Computed values

In the lab, Cu4CoGe2S7 (C2) shows a density of 4.396 g/cm³ (monoclinic, from X-ray lattice parameters). r2SCAN predicts that Cu₄CoGe₂S₇ (space group C2, #5) has an E_hull of 1 meV per atom, an atomization energy per atom of 3.92 eV atom⁻¹ and a mass density of 4.46 g/cm³. r2SCAN gives Y₄W₂Zn₃C₃ (space group C2/c, #15) a calculated electronic band gap Eg with SOC included of 0.00 eV. r²SCAN+rVV10 predicts that Ga4AlSb5 (space group R3m) has an E_form of -0.2 eV atom⁻¹. r2SCAN gives Nb₆Mo₅Al (space group Immm, #71) an ωp of 4.45 eV, an rms band velocity at the Fermi level of 4.66 ×10⁵ m/s, a ρλ of 12.5 ×10⁻¹⁶ Ω m², a minimum plasma energy ħω_p of 4.16 eV, a largest intraband plasma frequency of 4.69 eV and a ρ0λ along the best axis of 10.9 ×10⁻¹⁶ Ω m². r2SCAN gives PdCu₄ (space group P4₂/m, #84) a calculated electronic band gap of 0.0 eV. r²SCAN+U shifted to the HSE06 gap gives V₂O₂(AsO₄) (space group P2₁2₁2₁, #19) a calculated absorption edge offset above Eg of 0.12 eV, a direct optical absorption onset E_onset at 10 μm⁻¹ of 2.95 eV, an α_dir(589 nm) of 0.00 per μm and a photovoltaic efficiency limit of a 0.5 μm film from direct optical transitions of 13.2 %. SevenNet-0 (machine-learned potential) gives InAl₃AsSb₃ (space group Cm, #8) ((001)-plane biaxial strain: +3%, cell clamped out of plane) a wavenumber of the lowest-lying optical phonon at the Brillouin zone centre (negative if imaginary) of 48.84 cm⁻¹. r2SCAN gives YPd₂Sn₄ (space group Pnma, #62) a cell volume per atom of 22 A^3/atom. r2SCAN predicts that TiMnCoRh (space group F4̄3m, #216) has a mean Bader basin volume V_Bader of Ti of 9.3 Å^3, a mean Bader basin volume V_Bader of Mn of 11.3 Å^3, a mean Bader basin volume V_Bader of Co of 14.2 Å^3 and a mean Bader basin volume V_Bader of Rh of 19.4 Å^3. r2SCAN predicts that Cu₃NiO₆ (space group Cmmm, #65) has a mass density of 5.90 g/cm³, an E_hull (compound itself excluded from the hull) of 107 meV per atom, an atomization energy per atom of 3.97 eV atom⁻¹ and a Fermi-level density of states of 0.19 per eV per atom. r2SCAN predicts that HfTiMnIn (space group P4mm, #99) has a N_5d(EF) of Hf in states/(eV·Hf atom) of 0.50, a N_3d(EF) of Ti in states/(eV·Ti atom) of 0.69, a N_3d(EF) of Mn in states/(eV·Mn atom) of 0.67, a N_5s(EF) of In in states/(eV·In atom) of 0.018 and a N_5p(EF) of In in states/(eV·In atom) of 0.17. PBEsol gives NaIrSe₂ (space group R3̄m, #166) a wavenumber of the lowest-lying optical phonon at the Brillouin zone centre (negative if imaginary) of 106.2 cm⁻¹. r2SCAN predicts that Nb2RuPd (space group P4/mmm) has an unscreened intraband plasma energy of 7.02 eV, a minimum principal-axis bare plasma energy ħω_p,min of 6.87 eV, a lowest plasmon energy ħω_pl of 9.66 eV, a −ε1/ε2 at 633 nm of 0.09, a solar absorptance of an opaque sample of 32 % and a visible light transmittance of a 10 nm film of 14 %. r2SCAN gives Y₃MnS₆ (space group Cmc2₁, #36) an E_form of -2.0 eV atom⁻¹. PBEsol predicts that a nanosheet of ordered PtS₀.₅Se₁.₅ has an electron affinity of 4.4 eV. r2SCAN predicts that Fr₃HBr₂ (space group P3̄m1, #164) has a lattice parameter a of 5.049 Å, a unit-cell parameter c of 12.57 Å, a mass density of 4.965 g/cm³, a ⟨dNN⟩ of 3.545 Å and a mean interatomic distance between bromine and its 6 nearest neighbouring atoms of 3.698 Å.